{"compound": "Cu2InAlSe2S2", "space_group": "P1", "method": "HSE06 + spin-orbit coupling", "undoped Seebeck coefficient α at 900 K (scattering rate ∝ DOS) [μV K⁻¹]": -944}